Compound, Space group, Functional, Result
PuZnPN, R-3m, r2SCAN, magnetic polarization J 0.71 T; degree of spin polarisation at the Fermi energy 100 %
Pb4SnS5, I4/mmm, r2SCAN+rVV10, effective mass of electrons in the (001) plane 0.17 mₑ; conduction-band effective mass along c 0.16 mₑ
Ag3PdF6, P21/c, r2SCAN, formation enthalpy -1.32 eV/atom
C14H16N2O5S, P-1, r2SCAN+rVV10, mean Bader basin volume V_Bader of C 9.2 Å3; mean Bader basin volume V_Bader of H 6.0 Å3; mean Bader basin volume V_Bader of O 15.2 Å3; mean Bader basin volume V_Bader of N 14.5 Å3; mean Bader basin volume V_Bader of S 23.5 Å3